DFT results

Zr4RhCu (space group Cmmm) was studied in r²SCAN, where its volume of the conventional unit cell equals 231.6 Å³ and its number of formula units Z equals 2.
Within rev-vdW-DF2, Hf2VS4Te2 (space group Cm) is found to have a volume of the conventional unit cell of 436.0 Å³, a number of atoms in the cell of 18 and a volume per atom of 24.22 Å³.
VZn2 (space group P6/mmm) was studied in GGA-PBEsol (remark: not the ground state; doubtful), where its volume of the conventional unit cell equals 40.32 Å³ and its number of atoms in the cell equals 3.
hexagonal dinickel silicide was studied in LAK, where its volume of the conventional unit cell (6 atoms) equals 66.20 Å³.
intermetallic Ti3Cu2 (space group I4/mmm) was studied in GGA-PBEsol, where its volume of the conventional unit cell equals 143.7 Å³, its number of atoms in the cell equals 10 and its volume per atom equals 14.37 Å³.
Sc2Ni3Ga (space group P63/mmc) was studied in r²SCAN, where its volume of the conventional unit cell (Z = 2) equals 169.7 Å³ and its volume per atom equals 14.14 Å³.
3R-niobium disulfide was studied in GFN1-xTB (tight binding) (remark: doubtful: it relaxed to a cell whose proportions differ from the given one's by over 8%), where its volume of the conventional unit cell (hexagonal axes, Z = 3) equals 143.6 Å³ and its volume per atom equals 15.95 Å³.
Within r2SCAN+rVV10, strontium calcium cobalt nitride (SrCaCo4N4) (space group I422) is found to have a volume of the conventional unit cell of 283.5 Å³, a number of atoms in the cell of 20 and a volume per atom of 14.18 Å³.
Within HSE06, β-gallium oxide (space group C2/m) is found to have a volume of the conventional unit cell of 211.6 Å³ and a number of formula units Z of 4.
Within MACE-MPA-0 (machine-learned potential), B1 sodium chloride is found to have a volume of the conventional unit cell of 186.5 Å³ and a number of formula units Z of 4.
Within r²SCAN, Sc2HO (space group I41/amd) is found to have a volume of the conventional unit cell (Z = 4) of 181.4 Å³.
TaFeRu2 (space group P4/mmm) was studied in r²SCAN, where its volume of the conventional unit cell equals 58.28 Å³ and its number of atoms in the cell equals 4.
NaBeSb (space group P63/mmc) was studied in SevenNet-l3i5+D3(BJ) (machine-learned potential), where its volume of the conventional unit cell (6 atoms) equals 132.8 Å³ and its volume per atom equals 22.14 Å³.
gold aluminum sulfide (AuAlS2) (space group I-42d) was studied in r²SCAN, where its volume of the conventional unit cell equals 332.2 Å³ and its number of atoms in the cell equals 16.
intermetallic Sr2Pt2Sn (space group C2/c) was studied in GGA-PBEsol, where its volume of the conventional unit cell equals 487.2 Å³ and its number of atoms in the cell equals 20.
magnesium cobalt oxide (Mg2Co5O7) (space group Imm2) was studied in GGA-PBEsol, where its volume of the conventional unit cell (28 atoms) equals 310.7 Å³ and its volume per atom equals 11.10 Å³.